Calculated properties

## Ag1 Cu4 Ga3 La2 [#115]
r²SCAN results
La-site Vzz: -5.40 ×10²¹ V/m²
lanthanum electric field gradient (EFG) asymmetry parameter: 0.48
magnitude of the La quadrupole coupling constant: 26.9 MHz
La NQR frequency ν_NQR (highest line): 5.63 MHz
Ag-site Vzz: 10.2 ×10²¹ V/m²
silver electric field gradient (EFG) asymmetry parameter: 0.00

## SrFeRhP2 [I-4m2]
r²SCAN results
Rh-site Vzz: 4.73 ×10²¹ V/m²
rhodium electric field gradient (EFG) asymmetry parameter: 0.06
P-site Vzz: -1.68 ×10²¹ V/m²
phosphorus electric field gradient (EFG) asymmetry parameter: 0.32

## Ag1 Br5 K2 Pb1 [#36]
r2SCAN+rVV10 results
Ag-site Vzz: 10.1 ×10²¹ V/m²
silver electric field gradient (EFG) asymmetry parameter: 0.44
Pb-site Vzz: -5.67 ×10²¹ V/m²
lead electric field gradient (EFG) asymmetry parameter: 0.79

## Gd2 O2 Te1 [#139]
r²SCAN results
Gd-site Vzz: 14.6 ×10²¹ V/m²
gadolinium electric field gradient (EFG) asymmetry parameter: 0.00
magnitude of the Gd quadrupole coupling constant: 447 MHz
Gd NQR frequency ν_NQR (highest line): 224 MHz
O-site Vzz: 0.67 ×10²¹ V/m²
oxygen electric field gradient (EFG) asymmetry parameter: 0.04

## NbCuSi [I4/mmm]
r²SCAN results
Nb-site Vzz: -1.82 ×10²¹ V/m²
niobium electric field gradient (EFG) asymmetry parameter: 0.00
magnitude of the Nb quadrupole coupling constant: 14.1 MHz
Nb NQR frequency ν_NQR (highest line): 2.34 MHz
Cu-site Vzz: -3.29 ×10²¹ V/m²
copper electric field gradient (EFG) asymmetry parameter: 0.37

## In1 La2 Mg1 N1 [#123]
r²SCAN results
N-site Vzz: 4.39 ×10²¹ V/m²
nitrogen electric field gradient (EFG) asymmetry parameter: 0.00
magnitude of the N quadrupole coupling constant: 2.17 MHz
N NQR frequency ν_NQR (highest line): 1.63 MHz

## Cu3 Te3 Y1 [#148]
r²SCAN results
Te-site Vzz: 5.34 ×10²¹ V/m²
tellurium electric field gradient (EFG) asymmetry parameter: 0.59

## Ga4 Ir5 Sr2 [#69]
r²SCAN results
Sr-site Vzz: -4.28 ×10²¹ V/m²
strontium electric field gradient (EFG) asymmetry parameter: 0.55
magnitude of the Sr quadrupole coupling constant: 31.6 MHz
Sr NQR frequency ν_NQR (highest line): 5.13 MHz
Ga-site Vzz: -11.0 ×10²¹ V/m²
gallium electric field gradient (EFG) asymmetry parameter: 0.69

## C3 Si3 Ti2 V4 [#15]
r²SCAN results
Ti-site Vzz: -0.47 ×10²¹ V/m²
titanium electric field gradient (EFG) asymmetry parameter: 0.46
magnitude of the Ti quadrupole coupling constant: 2.78 MHz
Ti NQR frequency ν_NQR (highest line): 0.583 MHz

## Ge1 Sb2 Zr5 [#140]
r²SCAN results
Ge-site Vzz: 11.7 ×10²¹ V/m²
germanium electric field gradient (EFG) asymmetry parameter: 0.00
magnitude of the Ge quadrupole coupling constant: 55.5 MHz
Ge NQR frequency ν_NQR (highest line): 9.25 MHz
Sb-site Vzz: 12.5 ×10²¹ V/m²
antimony electric field gradient (EFG) asymmetry parameter: 0.88

## Cu3 Ga4 Rh1 Sr2 [#115]
r²SCAN results
Sr-site Vzz: -0.39 ×10²¹ V/m²
strontium electric field gradient (EFG) asymmetry parameter: 0.41
magnitude of the Sr quadrupole coupling constant: 2.90 MHz
Sr NQR frequency ν_NQR (highest line): 0.476 MHz

## K2 Se3 Si1 [#12]
r2SCAN+rVV10 results
Si-site Vzz: -3.05 ×10²¹ V/m²
silicon electric field gradient (EFG) asymmetry parameter: 0.65

## C1 P1 Zr2 [#194]
r²SCAN results
Zr-site Vzz: -2.03 ×10²¹ V/m²
zirconium electric field gradient (EFG) asymmetry parameter: 0.00
magnitude of the Zr quadrupole coupling constant: 8.66 MHz
Zr NQR frequency ν_NQR (highest line): 2.60 MHz
C-site Vzz: 0.25 ×10²¹ V/m²
carbon electric field gradient (EFG) asymmetry parameter: 0.00

## Hf3RhPd2Ga3 [P-6]
r²SCAN results
Ga-site Vzz: 4.30 ×10²¹ V/m²
gallium electric field gradient (EFG) asymmetry parameter: 0.72
magnitude of the Ga quadrupole coupling constant: 17.8 MHz
Ga NQR frequency ν_NQR (highest line): 9.62 MHz

## C10H6CuN4NiS4 [P42/mmc]
r2SCAN+rVV10 results
S-site Vzz: 16.9 ×10²¹ V/m²
sulfur electric field gradient (EFG) asymmetry parameter: 0.24
magnitude of the S quadrupole coupling constant: 28.4 MHz
S NQR frequency ν_NQR (highest line): 14.3 MHz

## Pt7 Sc1 Si2 [#139]
r²SCAN results
Sc-site Vzz: -0.22 ×10²¹ V/m²
scandium electric field gradient (EFG) asymmetry parameter: 0.00
magnitude of the Sc quadrupole coupling constant: 1.16 MHz
Sc NQR frequency ν_NQR (highest line): 0.248 MHz
silicon electric field gradient (EFG) asymmetry parameter: 0.00